* tetragonal Co2B(110)/tetragonal MnO2(100) interface: r2SCAN+rVV10 shortest distance across 1.89 Å, interface dipole -2.53 eV
* tetragonal CoPt(101)/rhombohedral CrBr3(0001) interface: r2SCAN+rVV10 shortest distance across 2.71 Å, interface dipole -0.09 eV
* tetragonal FePt(100)/tetragonal HgCdTe2(100) [zincblende (110)] interface: r2SCAN+rVV10 shortest distance across 2.66 Å, interface dipole 0.44 eV
* Cmcm ScSi(010) on Pnnm InS(100): r2SCAN+rVV10 shortest distance across 2.52 Å, interface dipole -3.44 eV
* Fm-3m Ag(110) on I222 Ag2BaSnS4(001), fit 2: r2SCAN+rVV10 shortest distance across 2.57 Å, interface dipole -0.252 eV
* fcc Au(100)/orthorhombic ZnSb(010) interface, coincidence cell 2: r2SCAN+rVV10 shortest distance across 2.50 Å, interface dipole 0.590 eV
* cubic TiRu(100)/tetragonal SnF4(001) interface: r2SCAN+rVV10 shortest distance across 2.12 Å, interface dipole -3.04 eV
* kagome CoSn(10-10)/cubic BaSe(100) interface: r2SCAN+rVV10 shortest distance across 2.47 Å, interface dipole 1.62 eV
* orthorhombic HfTe5(010)/β-YSF(0001) interface: r2SCAN+rVV10 shortest distance across 2.88 Å, interface dipole -1.06 eV
* P63/mmc Pm(0001) on Pnma YF3(111): r2SCAN+rVV10 shortest distance across 2.29 Å, interface dipole 0.94 eV
* P63/mmc Ti(10-11) on F-43m ZnS(110): r2SCAN+rVV10 shortest distance across 2.36 Å, interface dipole -0.578 eV
* fcc Au(111)/orthorhombic InS(010) interface: r2SCAN+rVV10 shortest distance across 2.44 Å, interface dipole -0.896 eV
* Pnma SrRuO3(100) on Pnma YCrO3(001): r2SCAN+rVV10 shortest distance across 1.96 Å
* antiperovskite Ti3InN(100)/rhombohedral CaCN2(01-12) interface: r2SCAN+rVV10 shortest distance across 2.04 Å, interface dipole 0.690 eV
* Fm-3m Co2MnGa(100) on Pnma CaSnO3(010): r2SCAN+rVV10 shortest distance across 1.92 Å, interface dipole 0.08 eV
* CsCl-type ThTe(100)/cubic CsPbF3(100) interface, coincidence cell 2: r2SCAN+rVV10 shortest distance across 2.23 Å, interface dipole -0.0636 eV
* cubic Ir(111)/cubic SiC2N4(111) interface: r2SCAN+rVV10 shortest distance across 2.16 Å
* Fm-3m NbN(100) on Fm-3m Rb2Te(111), fit 2: r2SCAN+rVV10 shortest distance across 3.12 Å, interface dipole 1.58 eV
* P63/mmc Ta3AlC2(0001) on R-3 MgTiO3(01-12): r2SCAN+rVV10 shortest distance across 2.06 Å, interface dipole 1.83 eV
* cubic HfC(100)/orthorhombic Te2SO7(010) interface: r2SCAN+rVV10 shortest distance across 2.22 Å, interface dipole -1.69 eV
* fcc Cu(110)/phase III KNO3(11-20) interface: r2SCAN+rVV10 shortest distance across 2.08 Å, interface dipole 1.47 eV
* hexagonal MoS2(0001)/cubic Si(111) interface, coincidence cell 2: r2SCAN+rVV10 shortest distance across 2.44 Å
* δ-Ni2Si(001)/tetragonal FeGa3(101) interface: r2SCAN+rVV10 shortest distance across 2.26 Å, interface dipole -0.03 eV
* R-3m Sb(0001) on Fm-3m K2Se(110): r2SCAN+rVV10 shortest distance across 3.06 Å, interface dipole 1.42 eV
* tetragonal FeNi(101)/rhombohedral Cs2O(0001) interface: r2SCAN+rVV10 shortest distance across 3.60 Å, interface dipole 3.45 eV
* rhombohedral PtTe(0001)/monoclinic NdNbO4(110) interface, coincidence cell 2: r2SCAN+rVV10 shortest distance across 3.13 Å, interface dipole 0.286 eV
* SiO2(100) [I-42d]/orthorhombic InS(010) interface: r2SCAN+rVV10 shortest distance across 2.04 Å
* tetragonal TiAl3(112)/cubic CaF2(110) interface: r2SCAN+rVV10 shortest distance across 1.95 Å, interface dipole 2.24 eV
* Fm-3m Cu(100) on Cmcm Sr3Sn2O7(100): r2SCAN+rVV10 shortest distance across 2.09 Å, interface dipole 2.79 eV
* Fm-3m AcH2(111) on P-3m1 CaZn2As2(0001): r2SCAN+rVV10 shortest distance across 1.76 Å, interface dipole -1.62 eV
* monoclinic Co2Al9(001)/SiC(100) [F-43m] interface: r2SCAN+rVV10 shortest distance across 1.82 Å
* cubic YSe(100)/tetragonal Bi2O2Te(112) interface: r2SCAN+rVV10 shortest distance across 2.04 Å